With PET-OMat-S (machine-learned potential), we obtain for CdTe (cadmium telluride) (space group Pmmn) a cell volume (Z = 6) of 477.6 Å³. With r2SCAN+rVV10, we obtain for Cs2InGaTe4 (space group C2/c) a cell volume (64 atoms) of 2618 Å³ and a volume per atom of 40.90 Å³. With PET-MAD-S 1.6 (machine-learned potential), we obtain for ordered LaMg0.5Zn0.5 (space group P4/mmm) a cell volume of 115.5 Å³, a number of atoms in the cell of 4 and a volume per atom of 28.88 Å³. With PET-OMAD-S (machine-learned potential), we obtain for BiCdK (space group P4/nmm) a cell volume (6 atoms) of 196.9 Å³ and a volume per atom of 32.82 Å³. With r²SCAN, we obtain for PdNbTi2 (space group P4/mmm) a cell volume (4 atoms) of 65.56 Å³ and a volume per atom of 16.39 Å³. With r2SCAN+rVV10, we obtain for C22H42 (space group P-1) a cell volume (64 atoms) of 474.9 Å³ and a volume per atom of 7.420 Å³. Calculations on FeNi2SbO6 (space group R3) with r2SCAN+U yield a cell volume (hexagonal axes, Z = 3) of 314.4 Å³. With BLYP, we obtain for SmPO4 (samarium orthophosphate) (space group P21/c) a cell volume of 302.9 Å³ and a number of atoms in the cell of 24. Calculations on OsFeSr2O6 (space group P-1) with PBE+U yield a cell volume of 262.2 Å³ and a number of atoms in the cell of 20. Calculations on CsCl-type iron rhodium with r²SCAN yield a cell volume of 26.80 Å³, a number of formula units Z of 1 and a volume per atom of 13.40 Å³. Calculations on IrTiO4 (space group I-4m2) with SevenNet-l3i5 (machine-learned potential) yield a cell volume of 147.4 Å³, a number of atoms in the cell of 12 and a volume per atom of 12.28 Å³. Calculations on BiYPo2Se (space group R3m) with optB86b-vdW yield a cell volume (hexagonal axes, Z = 3) of 504.6 Å³. With PBE+U, we obtain for Fe3Cr5O14 (space group P31m) a cell volume (22 atoms) of 341.7 Å³ and a volume per atom of 15.53 Å³. Calculations on Ir3Ru3V2 (space group Pm) with r²SCAN yield a cell volume of 108.8 Å³ and a number of formula units Z of 1. Calculations on Hf4N5 (space group C2/m) with r²SCAN yield a cell volume of 229.3 Å³ and a number of atoms in the cell of 18. Calculations on TiGe (space group P21/m) with PET-MAD-S 1.6 (machine-learned potential) yield a cell volume (Z = 2) of 64.23 Å³ and a volume per atom of 16.06 Å³.